Computed values

When CrPd5As [P4/mmm] is calculated with DFT (r2SCAN), the n(As 4p) per atom summed over filled states is 3.4 and the normalized first moment of the occupied As 4p projected density of states about E_F is -5.08 eV.
We ran DFT (r2SCAN) on Lu3AlO6 [R-3] and found that its high-frequency dielectric constant ε_∞ (r2SCAN) is 3.72.
We ran r²SCAN+SOC on BaHfS3 [R-3] and found that its spin splitting ΔE_VB is 0.00 meV, its spin-splitting coefficient α_VB is 0.00 eV Å, its conduction-band spin splitting Δ_c is 0.00 meV and its spin-splitting coefficient α for conduction electrons is 0.00 eV Å.
We ran DFT (r2SCAN) on CaAuGaAl [Amm2] and found that its electronic density of states at the Fermi level N(E_F) is 0.26 per eV per atom.
We ran r²SCAN+U on Fe2GaIrO6 [R3] and found that its magnetization M is 0.0 μB/atom.
We ran DFT (r2SCAN) on ScZrFeCo [P4mm] and found that its formation energy is -0.1 eV atom⁻¹.
We ran DFT (r2SCAN) on NaFeAs [P4/nmm] and found that its cell volume per atom is 19 A^3/atom.
When SrThN2 [P63/mmc] is calculated with hybrid DFT (HSE06), the calculated bandgap energy is 1.8 eV.
When the Sb2AsS2(100) surface [C2/m] (Sb termination above S and AsS, from the bulk band edges) is calculated with r²SCAN+rVV10, the E_vac − E_VBM is 4.1 eV.
When CsRhSe2 [R-3m] is calculated with PET-OMat-S (machine-learned potential), the lowest ω_opt(Γ) (< 0 if imaginary) is 51.02 1/cm, the mean phonon thermal conductivity κ_ph at a temperature of 300 K is 2.494 W/mK, the basal-plane (⊥ c) lattice thermal conductivity at T = 300 K is 3.146 W/mK, the κ_ph ∥ c at 300 K is 1.189 W/mK and the isotopically pure lattice thermal conductivity κ_pure at 300 K, averaged over x, y and z is 2.512 W/mK.
When a-Si19.7Al18.9O48.5N12.9 is calculated with DFT (r2SCAN) (remark: a learned potential made the glass), the formation energy is -2.550 eV atom⁻¹.
We ran DFT (r2SCAN) on CuS2 [Pnnm] and found that its one-dimensional rms displacement of Cu atoms at 298 K is 0.109 angstrom and its one-dimensional rms displacement of S atoms at 298 K is 0.094 angstrom.